Calculated properties

Calculations on Ba₄FeCuO₆ (space group C2/m, #12) with PET-OMat-S (machine-learned potential) yield a unit cell volume (24 atoms) of 436.1 Å³ and a volume per atom of 18.17 Å³.

Calculations on Ag₂In₂TeS₃ (space group C2, #5) with r2SCAN+rVV10 yield a unit cell volume of 419.7 Å³ and a number of formula units Z of 2.

Calculations on In₅N₂PSb₂ (space group Cm, #8) with HSE03 yield a volume of the conventional unit cell of 476.5 Å³ and a number of formula units Z of 2.

With r2SCAN, we obtain for Mn₂ReO₇ (space group R-3m, #166) a cell volume V (hexagonal axes) of 705.0 Å³ and a number of formula units Z of 6.

With r2SCAN, we obtain for Pb₂Pm₂O₇ (space group Fd-3m, #227) a cell volume V (Z = 8) of 1274 Å³.

With PBEsol, we obtain for VSiGe (space group F222, #22) a unit cell volume (24 atoms) of 320.4 Å³.

Calculations on HfZrMoZn (space group P4mm, #99) with PBEsol yield a unit cell volume of 71.40 Å³ and a number of formula units Z of 1.

With PBEsol, we obtain for HgCoC₄N₄Se₄ (space group I-4, #82) (remark: doubtful: it relaxed to a cell whose proportions differ from the given one's by over 8%) a volume of the conventional unit cell of 604.3 Å³ and a number of atoms in the cell of 28.

With MS2, we obtain for CdMgS₂ (space group P4/mmm, #123) a unit cell volume of 75.98 Å³ and a number of formula units Z of 1.

With optPBE-vdW, we obtain for BaAg₂SiS₃Se (space group P1, #1) a volume of the unit cell (8 atoms) of 197.1 Å³ and a volume per atom of 24.64 Å³.

With PW91, we obtain for Ir4GeSi (space group P-6m2) a volume of the conventional unit cell of 86.63 Å³, a number of atoms in the cell of 6 and a volume per atom of 14.44 Å³.

With PBEsol, we obtain for NiW (space group P4/mmm) a unit cell volume (Z = 1) of 25.90 Å³.

With rigid-ion Morse (force field), we obtain for ZnAl2O4 spinel (space group Fd-3m) a cell volume (Z = 8) of 522.1 Å³.

With r2SCAN+SOC, we obtain for Rb4ZrTiP4 (space group I222) a unit-cell volume (20 atoms) of 667.5 Å³.

Calculations on W31Mo (space group Fm-3m) with r2SCAN yield a cell volume V (128 atoms) of 2034 Å³ and a volume per atom of 15.89 Å³.

Calculations on Cr₃F₇ (space group C2/m, #12) with r2SCAN+U yield a unit-cell volume of 518.0 Å³, a number of atoms in the cell of 40 and a volume per atom of 12.95 Å³.

With r2SCAN, we obtain for CdGa2O4 (space group P-42m) a volume of the conventional unit cell (Z = 1) of 98.35 Å³ and a volume per atom of 14.05 Å³.

Calculations on AuCu₂In (space group P3m1, #156) with rVV10 yield a volume of the conventional unit cell of 68.77 Å³ and a number of formula units Z of 1.

With r2SCAN, we obtain for Mg2Ni3Be (space group R-3m) a unit cell volume (hexagonal axes, 18 atoms) of 221.0 Å³.

With GFN1-xTB (tight binding), we obtain for GaAlP₂ (space group R3m, #160) a cell volume V (hexagonal axes) of 262.9 Å³, a number of atoms in the cell of 12 and a volume per atom of 21.91 Å³.

Calculations on Sr₂TiSnO₆ (space group P4/mmm, #123) with CHGNet 0.3.0+D3(BJ) (machine-learned potential) yield a unit cell volume of 128.6 Å³ and a number of formula units Z of 1.

Calculations on matlockite-type SrFCl (space group P4/nmm) with vdW-DF-C09 yield a cell volume V of 113.9 Å³ and a number of atoms in the cell of 6.

With rigid-ion Morse (force field), we obtain for Ba₂SrTi₃O₉ (space group P4mm, #99) (remark: doubtful) a conventional cell volume of 188.6 Å³ and a number of atoms in the cell of 15.

With r2SCAN, we obtain for Au₂SnGe (space group Pmmn, #59) a unit cell volume of 170.4 Å³, a number of atoms in the cell of 8 and a volume per atom of 21.30 Å³.

Calculations on stannite-type copper cadmium tin selenide with MS2 yield a unit-cell volume of 391.0 Å³, a number of formula units Z of 2 and a volume per atom of 24.44 Å³.

Calculations on TiAl₃N₄ (space group Pm, #6) with PBEsol yield a volume of the unit cell (8 atoms) of 87.28 Å³ and a volume per atom of 10.91 Å³.

With r2SCAN, we obtain for LaNi2Sb2 (space group I4/mmm) a cell volume of 206.1 Å³ and a number of atoms in the cell of 10.

With r2SCAN+D3(BJ), we obtain for GaB₃N₂P₂ (space group Cm, #8) a unit-cell volume of 194.8 Å³, a number of formula units Z of 2 and a volume per atom of 12.18 Å³.

Calculations on In₅PNSb₃ (space group R3m, #160) with PBEsol yield a unit cell volume (hexagonal axes) of 857.0 Å³, a number of formula units Z of 3 and a volume per atom of 28.57 Å³.

With rVV10, we obtain for TeP₂O₆F₂ (space group P-3, #147) a cell volume V (11 atoms) of 160.2 Å³.

With PET-OMat-S (machine-learned potential), we obtain for copper germanium telluride (Cu₂GeTe₃) (space group Imm2, #44) a unit cell volume (Z = 2) of 330.4 Å³ and a volume per atom of 27.54 Å³.

Calculations on WMoSi₄ (space group Cmmm, #65) with PET-OMAD-S (machine-learned potential) yield a volume of the conventional unit cell of 159.9 Å³ and a number of formula units Z of 2.